Simulation summary

We ran r²SCAN on CaScGaS₄ in Imma, #74 and found that its m_e* is 0.28 m_0.